DFT results

HfTa3C4 (Pm-3m) / r2SCAN / unscreened plasma energy of free electrons: 7.43 eV / lowest plasmon: 23.09 eV / plasmonic quality −ε1/ε2 at 633 nm: 0.91 / sunlight absorbed by an opaque piece: 36 % / daylight through a 10 nm film: 55 % / mean interband ε2 from 800 to 2500 nm: 12
Cd₂PdCa (Pnma) / r2SCAN / unscreened plasma energy of free electrons: 4.23 eV / least unscreened plasma energy over polarisations: 3.84 eV / lowest plasmon: 8.41 eV / plasmonic quality −ε1/ε2 at 633 nm: 0.82 / sunlight absorbed by an opaque piece: 31 % / daylight through a 10 nm film: 40 %